DFT results

* CdRb2CsH5 (No. 140), Cs-site Ba (BaCs): r²SCAN with HSE06 band edges ZPL energy for hole capture by the 0 charge state 3.44 eV, lattice relaxation energy for hole capture by the 0 charge state 0.44 eV, mean phonon energy of the q → q + 1 hole-capture transition with q = 0 59 meV, classical NMP hole-capture barrier (initial charge state 0) 5.07 eV, emission maximum assuming radiative hole capture by a center of charge 0 3.00 eV, emission bandwidth at 300 K for hole capture by a center of charge 0 0.42 eV
* InLiK2As2 (No. 64), As-site vacancy (VAs), 8f site at (0, 0.1, 0.23): r²SCAN+rVV10 with HSE06 band edges (remark: further charges may be stable) ZPL energy for hole capture by the 0 charge state 1.04 eV, lattice relaxation energy for hole capture by the 0 charge state 0.33 eV, mean phonon energy of the q → q + 1 hole-capture transition with q = 0 19 meV, lower limit of the Huang-Rhys parameter for hole capture at q = 0 17.5, classical NMP hole-capture barrier (initial charge state 0) 0.39 eV, emission maximum assuming radiative hole capture by a center of charge 0 0.72 eV
* WMg3N4 (No. 31), W-on-Mg antisite (WMg), Wyckoff 4b, (x, y, z) = (0.25, 0.33, 0.5): r²SCAN with HSE06 band edges zero-phonon transition energy for electron capture by the q = +2 defect 2.62 eV, Franck-Condon shift dFC for capture of an electron by a center of charge +2 0.72 eV, average phonon energy for electron capture in charge state +2 55 meV, lower bound on the Huang–Rhys factor S for electron capture in charge state +2 13.0, classical energy barrier to non-radiative electron capture by the defect in charge state +2 1.26 eV, luminescence band maximum for radiative capture of an electron by the defect with charge +2 1.90 eV
* Cs2Te3 (No. 36), Te-site Br (BrTe), Wyckoff 8b, (x, y, z) = (0.25, 0.33, 0.85): r²SCAN+rVV10 with HSE06 band edges ZPL energy for hole capture by the 0 charge state 0.66 eV, lattice relaxation energy for hole capture by the 0 charge state 0.20 eV, mean phonon energy of the q → q + 1 hole-capture transition with q = 0 9 meV, lower limit of the Huang-Rhys parameter for hole capture at q = 0 23.2, classical NMP hole-capture barrier (initial charge state 0) 0.26 eV, emission maximum assuming radiative hole capture by a center of charge 0 0.46 eV
* silver indium tungstate (AgInW2O8) (No. 13), In-site Mg (MgIn): r²SCAN with HSE06 band edges (remark: further charges may be stable) zero-phonon transition energy for electron capture by the q = 0 defect 2.85 eV, Franck-Condon shift dFC for capture of an electron by a center of charge 0 0.59 eV, average phonon energy for electron capture in charge state 0 64 meV, lower bound on the Huang–Rhys factor S for electron capture in charge state 0 9.2, classical energy barrier to non-radiative electron capture by the defect in charge state 0 2.17 eV, luminescence band maximum for radiative capture of an electron by the defect with charge 0 2.26 eV
* pentafluorophenylsilver (AgC6F5) (No. 63), F-site O (OF), Wyckoff position 8g (0.24, 0.4, 0.25): r²SCAN+rVV10 with HSE06 band edges zero-phonon transition energy for electron capture by the q = 0 defect 2.11 eV, Franck-Condon shift dFC for capture of an electron by a center of charge 0 0.39 eV, average phonon energy for electron capture in charge state 0 107 meV, classical energy barrier to non-radiative electron capture by the defect in charge state 0 1.87 eV, luminescence band maximum for radiative capture of an electron by the defect with charge 0 1.72 eV, free-to-bound emission linewidth at 300 K (electron capture in charge state 0) 0.49 eV
* BaAsF7 (No. 2), F-site O (OF), Wyckoff 2i, at 0.13 0.18 0.58 in direct coordinates: r²SCAN with HSE06 band edges zero-phonon transition energy for electron capture by the q = 0 defect 3.73 eV, Franck-Condon shift dFC for capture of an electron by a center of charge 0 2.21 eV, average phonon energy for electron capture in charge state 0 52 meV, lower bound on the Huang–Rhys factor S for electron capture in charge state 0 42.6, classical energy barrier to non-radiative electron capture by the defect in charge state 0 0.26 eV, luminescence band maximum for radiative capture of an electron by the defect with charge 0 1.52 eV
* MoIn6O12 (No. 148), O-site C (CO), 18f site at (0.02, 0.18, 0.88): r²SCAN with HSE06 band edges ZPL energy for hole capture by the +3 charge state 2.84 eV, lattice relaxation energy for hole capture by the +3 charge state 1.01 eV, mean phonon energy of the q → q + 1 hole-capture transition with q = +3 72 meV, lower limit of the Huang-Rhys parameter for hole capture at q = +3 14.1, classical NMP hole-capture barrier (initial charge state +3) 0.83 eV, emission maximum assuming radiative hole capture by a center of charge +3 1.83 eV
* VZnAgO4 (No. 82), Zn-site Li (Li_Zn): r²SCAN with HSE06 band edges (remark: further charges may be stable) zero-phonon transition energy for electron capture by the q = 0 defect 2.73 eV, Franck-Condon shift dFC for capture of an electron by a center of charge 0 0.59 eV, average phonon energy for electron capture in charge state 0 68 meV, classical energy barrier to non-radiative electron capture by the defect in charge state 0 1.93 eV, luminescence band maximum for radiative capture of an electron by the defect with charge 0 2.14 eV, free-to-bound emission linewidth at 300 K (electron capture in charge state 0) 0.51 eV
* MoErO4F (No. 14), Er-site vacancy (VEr): r²SCAN with HSE06 band edges zero-phonon transition energy for electron capture by the q = -2 defect 2.91 eV, Franck-Condon shift dFC for capture of an electron by a center of charge -2 1.58 eV, average phonon energy for electron capture in charge state -2 58 meV, lower bound on the Huang–Rhys factor S for electron capture in charge state -2 27.2, classical energy barrier to non-radiative electron capture by the defect in charge state -2 0.28 eV, luminescence band maximum for radiative capture of an electron by the defect with charge -2 1.33 eV
* Nb13CuO33 (No. 12), Cu-on-Nb antisite (CuNb), Wyckoff 4i, at 0.14 0 0.97 in direct coordinates: r²SCAN with HSE06 band edges (remark: further charges may be stable; By its imaginary polar vibration the perfect crystal would distort at 0 K, and these numbers are for the undistorted form) zero-phonon transition energy for electron capture by the q = -2 defect 1.67 eV, Franck-Condon shift dFC for capture of an electron by a center of charge -2 0.66 eV, average phonon energy for electron capture in charge state -2 69 meV, lower bound on the Huang–Rhys factor S for electron capture in charge state -2 9.4
* Si2CN4 (No. 41), interstitial Fe (Fe_i): HSE06 ZPL energy for hole capture by the 0 charge state 3.39 eV, lattice relaxation energy for hole capture by the 0 charge state 1.38 eV, mean phonon energy of the q → q + 1 hole-capture transition with q = 0 80 meV, lower limit of the Huang-Rhys parameter for hole capture at q = 0 17.3, classical NMP hole-capture barrier (initial charge state 0) 0.73 eV, emission maximum assuming radiative hole capture by a center of charge 0 2.01 eV
* GaAl2N3 (Cc), interstitial Al: r²SCAN with HSE06 band edges ZPL energy for hole capture by the +1 charge state 3.32 eV, lattice relaxation energy for hole capture by the +1 charge state 0.90 eV, mean phonon energy of the q → q + 1 hole-capture transition with q = +1 71 meV, lower limit of the Huang-Rhys parameter for hole capture at q = +1 12.6, classical NMP hole-capture barrier (initial charge state +1) 1.64 eV, emission maximum assuming radiative hole capture by a center of charge +1 2.43 eV
* copper(I) dicyanamide (CuC2N3) (No. 63), Cu-site Li (LiCu): r²SCAN+rVV10 with HSE06 band edges (remark: Its formation energy is below zero at every Fermi level, so either the crystal takes up this defect in bulk, or a competing phase that would limit it isn't listed) zero-phonon transition energy for electron capture by the q = +1 defect 3.03 eV, Franck-Condon shift dFC for capture of an electron by a center of charge +1 0.45 eV, average phonon energy for electron capture in charge state +1 81 meV, classical energy barrier to non-radiative electron capture by the defect in charge state +1 3.75 eV, luminescence band maximum for radiative capture of an electron by the defect with charge +1 2.59 eV, free-to-bound emission linewidth at 300 K (electron capture in charge state +1) 0.47 eV
* WSc2O6 (No. 136), native Sc interstitial (Sc_i): r²SCAN with HSE06 band edges (remark: further charges may be stable) ZPL energy for hole capture by the +2 charge state 2.95 eV, lattice relaxation energy for hole capture by the +2 charge state 0.95 eV, mean phonon energy of the q → q + 1 hole-capture transition with q = +2 80 meV, lower limit of the Huang-Rhys parameter for hole capture at q = +2 11.9, classical NMP hole-capture barrier (initial charge state +2) 1.06 eV, emission maximum assuming radiative hole capture by a center of charge +2 2.01 eV
* pre-perovskite PbTiO3 (I4/m), interstitial Pb: r²SCAN with HSE06 band edges (remark: further charges may be stable) ZPL energy for hole capture by the +1 charge state 2.22 eV, lattice relaxation energy for hole capture by the +1 charge state 0.43 eV, mean phonon energy of the q → q + 1 hole-capture transition with q = +1 41 meV, lower limit of the Huang-Rhys parameter for hole capture at q = +1 10.3, classical NMP hole-capture barrier (initial charge state +1) 1.90 eV, emission maximum assuming radiative hole capture by a center of charge +1 1.80 eV
* YAG (YAG), Y-site Ru (RuY): HSE06 ZPL energy for hole capture by the -1 charge state 3.75 eV, lattice relaxation energy for hole capture by the -1 charge state 1.35 eV, mean phonon energy of the q → q + 1 hole-capture transition with q = -1 55 meV, lower limit of the Huang-Rhys parameter for hole capture at q = -1 24.6, classical NMP hole-capture barrier (initial charge state -1) 1.06 eV, emission maximum assuming radiative hole capture by a center of charge -1 2.40 eV
* CaAs2O6 (No. 162), As-site vacancy (VAs): r²SCAN with HSE06 band edges zero-phonon transition energy for electron capture by the q = 0 defect 2.89 eV, Franck-Condon shift dFC for capture of an electron by a center of charge 0 1.72 eV, average phonon energy for electron capture in charge state 0 76 meV, lower bound on the Huang–Rhys factor S for electron capture in charge state 0 22.7, classical energy barrier to non-radiative electron capture by the defect in charge state 0 0.20 eV, luminescence band maximum for radiative capture of an electron by the defect with charge 0 1.16 eV
* MoPr2B2O9 (No. 2), B-site Si (SiB), Wyckoff 2i, at 0.24 0.75 0.84 in direct coordinates: r²SCAN with HSE06 band edges ZPL energy for hole capture by the 0 charge state 3.41 eV, lattice relaxation energy for hole capture by the 0 charge state 1.24 eV, mean phonon energy of the q → q + 1 hole-capture transition with q = 0 73 meV, lower limit of the Huang-Rhys parameter for hole capture at q = 0 17.1, classical NMP hole-capture barrier (initial charge state 0) 0.94 eV, emission maximum assuming radiative hole capture by a center of charge 0 2.16 eV
* C6H7N3O3 (P212121), N vacancy, site 4a at 0.19 0.93 0.87: r²SCAN+rVV10 with HSE06 band edges (remark: Its formation energy is below zero at every Fermi level, so either the crystal takes up this defect in bulk, or a competing phase that would limit it isn't listed) ZPL energy for hole capture by the -1 charge state 3.73 eV, lattice relaxation energy for hole capture by the -1 charge state 1.37 eV, emission maximum assuming radiative hole capture by a center of charge -1 2.36 eV, emission bandwidth at 300 K for hole capture by a center of charge -1 0.73 eV
* TiLiF5 (No. 15), Ti-site Ga (GaTi): r²SCAN with HSE06 band edges (remark: further charges may be stable) zero-phonon transition energy for electron capture by the q = 0 defect 3.12 eV, Franck-Condon shift dFC for capture of an electron by a center of charge 0 2.41 eV, average phonon energy for electron capture in charge state 0 55 meV, lower bound on the Huang–Rhys factor S for electron capture in charge state 0 43.9, classical energy barrier to non-radiative electron capture by the defect in charge state 0 0.05 eV
* Sr2PO3N (Pnma), C on O's site, site 8d at 0.23 0.53 0.33: r²SCAN with HSE06 band edges ZPL energy for hole capture by the -2 charge state 3.13 eV, lattice relaxation energy for hole capture by the -2 charge state 0.94 eV, mean phonon energy of the q → q + 1 hole-capture transition with q = -2 67 meV, lower limit of the Huang-Rhys parameter for hole capture at q = -2 14.0, classical NMP hole-capture barrier (initial charge state -2) 1.29 eV, emission maximum assuming radiative hole capture by a center of charge -2 2.20 eV
* vanadium pentoxide (V2O5) (No. 62), vanadium-site Si (Si_V), 4c position, (x, y, z) = (0.07, 0.25, 0.11): r²SCAN+rVV10 with HSE06 band edges (remark: further charges may be stable) ZPL energy for hole capture by the -1 charge state 1.88 eV
* Ca3Ge2P4 (P21/c), Si on P's site, site 4e at 0.49 0.2 0.77: r²SCAN with HSE06 band edges zero-phonon transition energy for electron capture by the q = 0 defect 0.90 eV, Franck-Condon shift dFC for capture of an electron by a center of charge 0 0.20 eV, average phonon energy for electron capture in charge state 0 30 meV, lower bound on the Huang–Rhys factor S for electron capture in charge state 0 6.7, classical energy barrier to non-radiative electron capture by the defect in charge state 0 0.63 eV, luminescence band maximum for radiative capture of an electron by the defect with charge 0 0.71 eV
* Mg2BrCl3 (R-3m), Cl vacancy: r²SCAN+rVV10 with HSE06 band edges (remark: further charges may be stable) ZPL energy for hole capture by the 0 charge state 4.45 eV, lattice relaxation energy for hole capture by the 0 charge state 1.52 eV, mean phonon energy of the q → q + 1 hole-capture transition with q = 0 30 meV, lower limit of the Huang-Rhys parameter for hole capture at q = 0 50.3, classical NMP hole-capture barrier (initial charge state 0) 1.41 eV, emission maximum assuming radiative hole capture by a center of charge 0 2.93 eV
* orthorhombic copper zinc germanium sulfide, S-site N (NS), 2a site at (0, 0.68, 0.36): r²SCAN with HSE06 band edges (remark: further charges may be stable) zero-phonon transition energy for electron capture by the q = 0 defect 1.23 eV, Franck-Condon shift dFC for capture of an electron by a center of charge 0 0.16 eV, average phonon energy for electron capture in charge state 0 37 meV, lower bound on the Huang–Rhys factor S for electron capture in charge state 0 4.2, classical energy barrier to non-radiative electron capture by the defect in charge state 0 1.84 eV, luminescence band maximum for radiative capture of an electron by the defect with charge 0 1.08 eV
* Ga2GeO5 (No. 63), O-site N (NO), 4c position, (x, y, z) = (0, 0.26, 0.25): r²SCAN with HSE06 band edges (remark: further charges may be stable) zero-phonon transition energy for electron capture by the q = 0 defect 2.92 eV, Franck-Condon shift dFC for capture of an electron by a center of charge 0 1.26 eV, average phonon energy for electron capture in charge state 0 65 meV, lower bound on the Huang–Rhys factor S for electron capture in charge state 0 19.3, luminescence band maximum for radiative capture of an electron by the defect with charge 0 1.66 eV
* dibismuth trimolybdenum dodecaoxide (Bi2Mo3O12) (No. 14), O-site Cl (ClO), 4e site (0.38, 0.21, 0.43): r²SCAN with HSE06 band edges (remark: further charges may be stable) ZPL energy for hole capture by the 0 charge state 2.86 eV, lattice relaxation energy for hole capture by the 0 charge state 0.89 eV, mean phonon energy of the q → q + 1 hole-capture transition with q = 0 67 meV, classical NMP hole-capture barrier (initial charge state 0) 1.08 eV, emission maximum assuming radiative hole capture by a center of charge 0 1.96 eV, emission bandwidth at 300 K for hole capture by a center of charge 0 0.62 eV
* hexagonal gallium(III) sulfide (No. 169), Ga-site Mg (MgGa), 6a site at (0.01, 0.33, 0): r²SCAN with HSE06 band edges zero-phonon transition energy for electron capture by the q = 0 defect 2.09 eV, Franck-Condon shift dFC for capture of an electron by a center of charge 0 0.58 eV, average phonon energy for electron capture in charge state 0 32 meV, lower bound on the Huang–Rhys factor S for electron capture in charge state 0 18.4, classical energy barrier to non-radiative electron capture by the defect in charge state 0 0.98 eV, luminescence band maximum for radiative capture of an electron by the defect with charge 0 1.51 eV
* zinc oxysulfate (Zn3O(SO4)2) (No. 11), Zn-site Li (LiZn), 2e site (0.37, 0.25, 0.26): r²SCAN with HSE06 band edges (remark: further charges may be stable) zero-phonon transition energy for electron capture by the q = 0 defect 4.30 eV, Franck-Condon shift dFC for capture of an electron by a center of charge 0 1.40 eV, average phonon energy for electron capture in charge state 0 56 meV, lower bound on the Huang–Rhys factor S for electron capture in charge state 0 25.2, classical energy barrier to non-radiative electron capture by the defect in charge state 0 1.50 eV, luminescence band maximum for radiative capture of an electron by the defect with charge 0 2.90 eV
* monoclinic hafnium oxide (No. 14), Hf-site C (CHf): r²SCAN with HSE06 band edges ZPL energy for hole capture by the -2 charge state 4.04 eV, lattice relaxation energy for hole capture by the -2 charge state 2.79 eV, mean phonon energy of the q → q + 1 hole-capture transition with q = -2 45 meV, lower limit of the Huang-Rhys parameter for hole capture at q = -2 62.2, classical NMP hole-capture barrier (initial charge state -2) 0.14 eV, emission maximum assuming radiative hole capture by a center of charge -2 1.25 eV
* VZn2N3 (No. 36), native vanadium interstitial: r²SCAN with HSE06 band edges (remark: further charges may be stable) ZPL energy for hole capture by the +2 charge state 1.33 eV, lattice relaxation energy for hole capture by the +2 charge state 0.31 eV, mean phonon energy of the q → q + 1 hole-capture transition with q = +2 76 meV, lower limit of the Huang-Rhys parameter for hole capture at q = +2 4.1, classical NMP hole-capture barrier (initial charge state +2) 0.82 eV, emission maximum assuming radiative hole capture by a center of charge +2 1.01 eV